First-principles data

At the r2SCAN level, Hf$_{4}$AlN$_{2}$ (space group Cmcm, orthorhombic) shows a calculated band gap with spin-orbit coupling of 0.00 eV.
According to r²SCAN+rVV10, RuO$_{2}$(110) on a Sr$_{3}$Ti$_{2}$O$_{7}$(001) substrate has a shortest distance across of 1.85 Å and an interface dipole of 2.09 eV.